{"compound": "MgO(100) [Fm3̄m]/AcOBr(001) [P4/nmm]", "method": "r²SCAN+rVV10 with HSE06 band edges", "valence band offset ΔE_v (positive if lower in the substrate) [eV]": 1.34, "conduction band offset ΔE_c (positive if lower in the substrate) [eV]": 2.85}